Computed values

FeTi4(PO4)6 (C2) was studied in r2SCAN+U, where its ⟨V_Bader⟩(Fe) equals 11.1 Å³, its ⟨V_Bader⟩(Ti) equals 6.7 Å³, its ⟨V_Bader⟩(P) equals 2.8 Å³ and its ⟨V_Bader⟩(O) equals 15.7 Å³.

Within r2SCAN+rVV10, Th5PSe4 (I4/mmm) is found to have an elongation of the equilibrium crystal shape of 1, an equilibrium crystal shape (ECS) flatness of 1.05, a mean specific surface energy of the Wulff polyhedron of 0.88 J/m^2, an energy of formation of a 5 nm nanocrystal of -1.541 eV per atom and a contribution of {001} to the surface area of the equilibrium crystal shape (ECS) of 34.3 %.